DFT results

HfZnAl in Cmmm; r2SCAN, from the Fermi surface; ⟨ħω_p⟩ 4.11 eV
Fe7AlN2 in P4/mmm; PET-OMat-S (machine-learned potential); elastic constant C44 46.97 GPa; ν (Hill average) 0.310; isotropic aggregate VP 5.603 km s⁻¹; shear sound speed (polycrystalline) 2.938 km s⁻¹; Debye temperature from elastic wave velocities 444.4 K
VNiB in Cmcm; r2SCAN; number of 3d electrons per vanadium atom in filled states 3.9; mean energy of the filled vanadium 3d states measured from the Fermi level -2.68 eV; number of 3d electrons per nickel atom in filled states 8.8; mean energy of the filled nickel 3d states measured from the Fermi level -2.13 eV; number of 2p electrons per boron atom in filled states 2.7; mean energy of the filled boron 2p states measured from the Fermi level -4.95 eV
CaPdAg3 in P2_1/m; r2SCAN; interband part of Im ε(ω) at a photon energy of 0.5 eV 56; interband part of Im ε(ω) at a photon energy of 0.75 eV 38; interband part of Im ε(ω) at a photon energy of 1 eV 28; interband part of Im ε(ω) at a photon energy of 1.25 eV 17; interband part of Im ε(ω) at a photon energy of 1.5 eV 11; interband part of Im ε(ω) at a photon energy of 2 eV 6.9
LaZnSi2 in I4_1/amd; r2SCAN; La 5d contribution to N(EF) in states per eV per La atom 0.39; La 4f contribution to N(EF) in states per eV per La atom 0.15; Zn 3d contribution to N(EF) in states per eV per Zn atom 0.011; Si 3p contribution to N(EF) in states per eV per Si atom 0.22
Pb3SnTe4 in Pm-3m; r2SCAN+rVV10; bulk/shear modulus ratio 1.59; speed of sound (longitudinal) 3.28 km s⁻¹; sound velocity vT (shear mode) 1.92 km s⁻¹; mean sound velocity vm 2.12 km s⁻¹; Debye temperature 196 K; glass limit of κ_lat 0.38 W/mK
BaAl2Ti2O8 in P-3, (10-11) surface, 8.2 Å film; HSE06; surface ionization potential 7.58 eV
ordered Ba0.75Sr0.25O in Cmmm, Cl_O, 4h site at (0.26, 0, 0.5); HSE06 (remark: further charges may be stable); (+1/0) defect level above the top of the valence band 3.40 eV; (+1/0) defect level below the bottom of the conduction band 0.00 eV
ordered Zr0.5Ti0.5Mn2 in C2/m; r2SCAN; size of the Ti NMR quadrupolar coupling CQ 7.04 MHz; frequency of the uppermost Ti NQR line 1.43 MHz
ThPt4Ge12 in Im-3; r2SCAN; electric field gradient Vzz at Th 0.00 ×10²¹ V/m²; electric field gradient Vzz at Ge 6.20 ×10²¹ V/m²; quadrupole asymmetry parameter for germanium 0.27; size of the Ge NMR quadrupolar coupling CQ 29.4 MHz; frequency of the uppermost Ge NQR line 4.86 MHz
SiAs in R-3m; r2SCAN+rVV10; mean atoms-in-molecules (AIM) basin volume for Si 15.2 Å³; mean atoms-in-molecules (AIM) basin volume for As 30.3 Å³
Pr2BiN in P4/nmm; r2SCAN + SOC (remark: The undoped crystal's own electrons and holes change the coefficient by 10 μV/K or more up to 10²⁰ per cm³ at 300 K, up to 10²¹ at 600 K and up to 10²¹ at 900 K, and the second set's often at heavier doping and lower temperature too. Those values, of which some even have their sign reversed, hang on the overlap, and on giving electrons and holes the same relaxation time. r2SCAN can close a real gap. In the DFT code and without spin-orbit coupling, HSE06 gives these bands no gap); intrinsic carrier concentration ni at room temperature 1.8e+20 per cm³; intrinsic carrier concentration ni at T = 600 K 2.3e+20 per cm³; intrinsic carrier concentration ni at T = 900 K 2.9e+20 per cm³